DFT results

Tl2MgFCl3 (space group Immm) | vdW-DF2 | volume of the conventional unit cell (Z = 2): 362.9 Å³ | volume per atom: 25.92 Å³
tetragonal ordered GeS0.5Se0.5 (space group I-42d, No. 122) | DFT (r2SCAN) | volume of the conventional unit cell: 409.1 Å³ | number of atoms in the cell: 16
A15 Mo3Al (space group Pm-3n, No. 223) | DFT (r2SCAN) | volume of the conventional unit cell: 121.5 Å³ | number of formula units Z: 2
cubic Mg6Si2NF (space group Fm-3m, No. 225) | hybrid DFT (HSE06) | volume of the conventional unit cell: 619.2 Å³ | number of formula units Z: 4